Simulation summary

Formula	Space group	System	Theory	Specific surface energy [J m⁻²]
ordered In<sub>0.25</sub>Ga<sub>1.75</sub>O<sub>3</sub>	#2	(100) face, top layer O, then Ga, O and Ga	r2SCAN	1.52
Zr2Ni2GaSb	I-42d	(110) surface, 4.2 Å film	r2SCAN+rVV10	2.07
ordered HgGeAs1.5P0.5	No. 5	(20-1) facet	r2SCAN+rVV10	0.64
Au<sub>2</sub>TeS<sub>2</sub>	#12	(10-1) face	r2SCAN+rVV10	0.34
CuZn<sub>2</sub>Ta<sub>2</sub>N<sub>5</sub>	#36	(010) face	r2SCAN	1.49
ilmenite-type ZnGeO3	R-3	(0001) surface	r2SCAN	0.62
TiRu<sub>4</sub>Si<sub>5</sub>	#123	(100) face	r2SCAN	2.07